Simulation summary

Calculations on YMnGaO5 (#55) with r²SCAN+U yield an electron DOS effective mass of 0.47 mₑ, an effective density of states in the conduction band at 300 K of 8.1e+18 per cm³, a splitting between the lowest CB and the next like-spin CB of 0.37 eV, an energy distance to the bottom of the conduction band of opposite spin of 0.41 eV, a hole effective mass of 2.8 mₑ and a m*_DOS,h of 5.4 mₑ.